According to r2SCAN+rVV10, perovskite HfCaO3 has a unit cell volume (20 atoms) of 251.8 Å³.
At the MACE-MPA-0 (machine-learned potential) level, MoAs (P63/mmc) shows a unit cell volume of 63.95 Å³ and a number of formula units Z of 2.
According to r²SCAN, V2NbC (P63/mmc) has a unit cell volume (8 atoms) of 102.2 Å³.
At the r²SCAN level, CdKSb (P4/nmm) shows a unit cell volume (6 atoms) of 193.0 Å³ and a volume per atom of 32.17 Å³.
At the PET-OMat-S (machine-learned potential) level, Ti2ZrB6 (R-3m) shows a unit cell volume (hexagonal axes, Z = 3) of 248.3 Å³ and a volume per atom of 9.197 Å³.
According to LAK, Be2MgP2 (P-3m1) has a unit cell volume of 71.24 Å³ and a number of formula units Z of 1.
At the PET-OMAD-S (machine-learned potential) level, Y2InGaO6 (P-6m2) shows a unit cell volume of 131.8 Å³ and a number of formula units Z of 1.
At the vdW-DF3-opt1 level, TaZr2Se5Te (Cm) shows a unit cell volume (Z = 2) of 439.5 Å³.